{"formula": "RuCaAs", "sg": "P4/nmm", "xc": "rVV10", "unit cell volume (Z = 2) [Å³]": 123.1, "volume per atom [Å³]": 20.51}
{"formula": "AlLiO₂", "sg": "P6₃/mmc", "xc": "DFT (PBE)", "unit cell volume (8 atoms) [Å³]": 79.84, "volume per atom [Å³]": 9.980}
{"formula": "Rb2NaInI4", "sg": "P2/m", "xc": "PET-OMat-S (machine-learned potential)", "unit cell volume (8 atoms) [Å³]": 367.1}
{"formula": "Ti2AsF", "sg": "Pc", "xc": "r2SCAN+rVV10", "unit cell volume [Å³]": 1090, "number of atoms in the cell": 72}
{"formula": "Sn₂Pb₂Au", "sg": "Aea2", "xc": "PET-MAD-S 1.6 (machine-learned potential)", "unit cell volume [Å³]": 556.0, "number of formula units Z": 4}
{"formula": "ZnCd₂CaSe₄", "sg": "R3m", "xc": "DFT (r2SCAN)", "unit cell volume (hexagonal axes) [Å³]": 689.3, "number of formula units Z": 3, "volume per atom [Å³]": 28.72}
{"formula": "InAg₂", "sg": "C2/c", "xc": "DFT (r2SCAN)", "unit cell volume [Å³]": 226.8, "number of atoms in the cell": 12}
{"formula": "In₉RbAs₈Te₂", "sg": "I4̄m2", "xc": "r2SCAN+rVV10", "unit cell volume (Z = 2) [Å³]": 1196}
{"formula": "ordered Hf₀.₇₅Zr₀.₂₅S₂", "sg": "P2/m", "xc": "PBE+D3(BJ)", "unit cell volume (12 atoms) [Å³]": 259.8}
{"formula": "C₈H₆N₂O₂Se₄", "sg": "P1̄", "xc": "r2SCAN+D3(BJ)", "unit cell volume (Z = 1) [Å³]": 287.2}
{"formula": "Cs2AuCl", "sg": "Fm-3m", "xc": "hybrid DFT (HSE06)", "unit cell volume [Å³]": 634.1, "number of atoms in the cell": 16}
{"formula": "Cu3PS4", "sg": "P-43m", "xc": "r2SCANh", "unit cell volume (8 atoms) [Å³]": 137.8, "volume per atom [Å³]": 17.23}
{"formula": "CuAu-ordered GaAs₀.₅Sb₀.₅", "xc": "PET-MAD-S 1.6+D3(BJ) (machine-learned potential)", "unit cell volume [Å³]": 101.4, "number of atoms in the cell": 4}
{"formula": "Ga₂PSb", "sg": "Pmc2₁", "xc": "DFT (PBEsol)", "unit cell volume [Å³]": 191.7, "number of formula units Z": 2}
{"formula": "Mo₄Te₃", "sg": "C2/m", "xc": "r2SCAN+rVV10", "unit cell volume (Z = 12) [Å³]": 2022}
{"formula": "perovskite ScLaO₃", "xc": "DFT (r2SCAN)", "unit cell volume (20 atoms) [Å³]": 266.5}